First-principles data

DFT (r2SCAN) run on Ba11W4O23 (space group #1) finished: magnetic moment per formula unit = 0.00 μB
DFT (r2SCAN) run on TiPtGa (space group #194) finished: magnetic moment per formula unit = 0.00 μB
r2SCAN+D4 run on LiNO2 (space group #44) finished: magnetic moment per formula unit = 0.00 μB
r2SCAN+rVV10 run on Ti5NbC3 (space group C2/m) finished: magnetic moment per formula unit = 0.00 μB
DFT (PBEsol) run on IrNi2Au (space group #47) (remark: another spin order may be lower) finished: magnetic moment per formula unit = 0.91 μB
DFT (r2SCAN) run on Ba2UBe2P4 (space group #12) finished: magnetic moment per formula unit = 1.96 μB
revPBE run on TiSiCSn (space group #25) (remark: another spin order may be lower) finished: magnetic moment per formula unit = 1.27 μB
DFT (r2SCAN) run on ZrTi2C (space group R-3m) finished: magnetic moment per formula unit = 0.00 μB
r2SCAN+rVV10 run on NbSe2 (space group Pmmn) finished: magnetic moment per formula unit = 0.04 μB
DFT (r2SCAN) run on Rb3KAu3Br (space group R-3m) finished: magnetic moment per formula unit = 0.00 μB
r2SCAN+U+rVV10 run on Rb2PbMnCl6 (space group #225) finished: magnetic moment per formula unit = 0.00 μB
r2SCANh run on SrSnO3 (space group #139) finished: magnetic moment per formula unit = 0.00 μB
DFT (PBE) run on HfTiMn3Fe (space group #194) finished: magnetic moment per formula unit = 0.00 μB
DFT (r2SCAN) run on ErMgPd (space group #189) (remark: 4f moments left out) finished: magnetic moment per formula unit = 0.00 μB
DFT (r2SCAN) run on BaPb4Te5 (space group #71) finished: magnetic moment per formula unit = 0.00 μB
hybrid DFT (HSE06) run on rhombohedral K2Sn2O3 (space group R-3m) finished: magnetic moment per formula unit = 0.00 μB